Formula	Space group	Functional	Result
ZrSi2O6	C2, No. 5	GGA-PBE	unit cell volume 294.3 Å³; number of atoms in the cell 18
Al2Se3	P-3m1	PET-OMat-S+D3(BJ) (machine-learned potential)	unit cell volume (5 atoms) 105.9 Å³
Au3La	P6_3/mmc, No. 194	r²SCAN	unit cell volume 181.6 Å³; number of formula units Z 2; volume per atom 22.70 Å³
TiTa2Si6	C222	PET-MAD-S 1.6 (machine-learned potential)	unit cell volume 253.8 Å³; number of formula units Z 2
spinel In2CdSe4	Fd-3m, No. 227	r2SCAN+rVV10	unit cell volume 1476 Å³; number of formula units Z 8
Zn4MgCaAs4	P2/m, No. 10	GGA-PBE	unit cell volume (Z = 1) 207.9 Å³
TiPbBa2O6	P6_3/mmc, No. 194	r²SCAN	unit cell volume (Z = 4) 587.2 Å³
Cd4As2I3	Pa-3, No. 205	vdW-DF-cx	unit cell volume 2182 Å³; number of atoms in the cell 72
NiAs-type BaO	P63/mmc	r²SCAN	unit cell volume (4 atoms) 82.16 Å³; volume per atom 20.54 Å³
MoMgO3	Cmcm, No. 63	r2SCAN+U	unit cell volume 667.8 Å³; number of formula units Z 12; volume per atom 11.13 Å³
MgMnS2	R-3m	r2SCAN+rVV10	unit cell volume (hexagonal axes, Z = 3) 208.4 Å³
rhombohedral perovskite AlLaO3	-	r²SCAN	unit cell volume (hexagonal axes) 326.4 Å³; number of atoms in the cell 30
Ag3TeSe3Cl	R3m, No. 160	r2SCAN+rVV10	unit cell volume (hexagonal axes, 24 atoms) 657.6 Å³; volume per atom 27.40 Å³
A15 AuZr3	-	OFR2	unit cell volume (8 atoms) 163.7 Å³
Ni4B3	C2/c, No. 15	PET-OMat-S (machine-learned potential)	unit cell volume (28 atoms) 237.0 Å³
FeMnAs	Cmc2_1, No. 36	r²SCAN	unit cell volume (12 atoms) 177.0 Å³